Computed values

[PET-OMAD-S (machine-learned potential)] C2GeSi5 (Pmm2, no. 25): volume of the unit cell = 118.0 Å³, number of formula units Z = 1
[PBE+D3(BJ)] Pt3Se5Te3Zr (P3m1, no. 156): conventional cell volume (12 atoms) = 273.1 Å³
[DFT (LDA)] InGaSeTe (P42/mcm): cell volume V (16 atoms) = 414.6 Å³
[OFR2] LaPd6Sb (P4/mmm, no. 123): volume of the conventional unit cell = 136.2 Å³, number of formula units Z = 1
[DFT-PBEsol] AuCuTe2 (R-3m, no. 166): cell volume (hexagonal axes, 12 atoms) = 256.9 Å³
[DFT (r2SCAN)] F6NiTc (P42nm, no. 102): conventional cell volume (Z = 2) = 201.8 Å³
[DFT-PBEsol] In5ZnZr4 (P4/mmm, no. 123): unit cell volume = 208.8 Å³, number of formula units Z = 1
[r2SCAN+D3(BJ)-ATM] LaAuInGe2 (I-4m2): cell volume (10 atoms) = 220.9 Å³
[DFT (r2SCAN)] CuNbZn (P21/m, no. 11): conventional cell volume (Z = 2) = 86.88 Å³, volume per atom = 14.48 Å³
[hybrid DFT (HSE06)] Cu2Ga6LaY (Amm2, no. 38): volume of the conventional unit cell (Z = 2) = 371.1 Å³
[DFT-PBEsol] Al5In2GaSb4As4 (P1): volume of the conventional unit cell (16 atoms) = 443.2 Å³, volume per atom = 27.70 Å³
[PET-OMat-S (machine-learned potential)] GeSnV2 (P3m1, no. 156): unit cell volume = 77.65 Å³, number of formula units Z = 1